DFT (PBEsol) gives Al3Co4Ti in Im-3m a conventional cell volume (Z = 2) of 185.2 Å³ and a volume per atom of 11.57 Å³.